| compound | symmetry | case | theory | remark | result | experimental value |
|---|---|---|---|---|---|---|
| YCu6Si2 | P4/mmm | - | r²SCAN | - | electrons per atom (filled shells, Y 4d) 2.3; band centre from the Fermi level (filled shells, Y 4d) -2.86 eV; electrons per atom (filled shells, Cu 3d) 9.8; band centre from the Fermi level (filled shells, Cu 3d) -3.34 eV; electrons per atom (filled shells, Si 3p) 3.3; band centre from the Fermi level (filled shells, Si 3p) -3.90 eV | - |
| LaPd2Al9 | I41/amd | - | r²SCAN | - | bulk modulus 102 GPa | - |
| Cs<sub>2</sub>Mn<sub>3</sub>Br<sub>8</sub> | C2/m, no. 12 | - | r²SCAN+U+rVV10 | - | mean electron mass 0.46 m_e | - |
| BiAlO3 | R-3c | - | r²SCAN | - | hole mass (in the ab plane) 1.2 m_e; hole mass (along c) 0.87 m_e | - |
| BaNiSi | Pnma, no. 62 | - | r²SCAN | - | absorption of a small sphere in water (400 to 700 nm) 24 μm²/μm³; absorption of a small sphere in water (700 to 1350 nm) 7.9 μm²/μm³ | - |
| F-43m AlSb(110) on I-42d CdSnAs2(110), fit 4 | - | - | r²SCAN+rVV10 with dielectric-dependent hybrid r²SCAN band edges | this method missed its lab check | valence offset (film less substrate) 0.13 eV; conduction offset (film less substrate) 1.62 eV | - |
| CoNi<sub>3</sub> | P6<sub>3</sub>/mmc, no. 194 | - | r²SCAN | - | net moment 1.05 μB/atom | Co0.25Ni0.75 (alloy, fcc, Fm-3m): saturation moment per atom 0.876 μB (298 K) |
| NbAsO<sub>4</sub> | P2<sub>1</sub>/c, no. 14 | - | r²SCAN+rVV10 | - | exfoliation energy 32.9 meV/Å²; exfoliation energy without the dispersion term 16.4 meV/Å² | - |
| K<sub>2</sub>GaSb<sub>2</sub> | Pnma, no. 62 | - | HSE | - | calculated band gap 1.58 eV | - |
| La2Ir3ZnAl4 | P-4m2 | 193Ir Mössbauer spectrum | r²SCAN | - | mean isomer shift against Ir metal 1.40 mm/s | - |
| Zr3VTe8 | C2/m | - | r²SCAN+rVV10 | - | site moments (V) 1.90 μB | - |
| HfZrO4 | Pc | Al on Hf's site next to Si on Hf's site, an ordered alloy | r²SCAN | some electrons of Al_Hf–Si_Hf(-3) may be the host's own | transition level above valence band (-1/-3) 4.32 eV | - |
| α-quartz SiO<sub>2</sub> | - | complex formed by a B-for-Si substitution and a P-for-Si substitution | HSE | - | transition level above valence band (+1/0) 0.74 eV; transition level below conduction band (+1/0) 7.04 eV | - |
| ordered Zr<sub>0.75</sub>Ti<sub>0.25</sub>Sb<sub>0.5</sub>As<sub>0.5</sub> | P3m1, no. 156 | 20% unlike-species pairs, P3m1 ordering | MS0 | - | density of states within about 0.4 eV of the Fermi level 0.352 states/eV per atom | - |
| K<sub>2</sub>LaSmS<sub>4</sub> | P2/m, no. 10 | - | r²SCAN+rVV10 | 4f levels left out | energy above hull 4 meV/atom; density 3.72 g/cm³ | - |
| Ag3VTe4 | Pmn21 | I substituting for Te (site 3 of 3), 1 in 16 | BEEF-vdW | doubtful: it includes the strain energy of another functional's geometry | substitution energy -0.38 eV | - |
| Mg<sub>3</sub>Ag | P6<sub>3</sub>/mmc, no. 194 | - | r²SCAN | - | plasma frequency 7.01 eV; rms Fermi velocity 11.2 ×10⁵ m/s; resistivity times mean free path 11.7 ×10⁻¹⁶ Ω m²; lowest plasma frequency 6.99 eV; highest plasma frequency 7.06 eV; resistivity times mean free path along best axis 11.5 ×10⁻¹⁶ Ω m² | - |
| Ba<sub>2</sub>LaTaO<sub>6</sub> | C2/m, no. 12 | - | r²SCAN | - | density 7.08 g/cm³; energy above competing phases -31 meV/atom; cohesive energy 6.68 eV/atom | - |
| Ca2InN | Cmcm | - | GGA-PBEsol | - | net moment 0.00 μB/atom | - |
| Sr<sub>2</sub>ZnO<sub>2</sub>IBr | I4mm, no. 107 | - | HSE | - | calculated least direct gap 4.37 eV; calculated band gap with spin-orbit coupling 3.15 eV; calculated least direct gap with spin-orbit coupling 4.05 eV | - |
| Fe<sub>3</sub>Rh<sub>4</sub>Cu | R-3m, no. 166 | - | r²SCAN | - | net moment 1.71 μB/atom | - |
| CoNiSi4 | P4/mmm | (101) surface, no spin | r²SCAN | - | surface energy 1.48 J/m2 | - |
| BaSb | P-6m2, no. 187 | - | r²SCAN+rVV10 | - | distance to the next valence band 0.00 eV | - |
| GdY<sub>2</sub>PtAu<sub>2</sub>In<sub>3</sub> | Amm2, no. 38 | - | r²SCAN | - | states at Fermi level with spin-orbit coupling 0.42 per eV per atom | - |